Calculated properties

r²SCAN+rVV10 run on B2 HfCo finished: r2SCAN+rVV10 work of adhesion to MgO(001) = 1.66 J m-2, γ_int with MgO(001) (r2SCAN+rVV10) = 2.10 J m-2, ratio of work of adhesion to work of cohesion for the interface with MgO(001) (DFT, r2SCAN+rVV10) = 0.33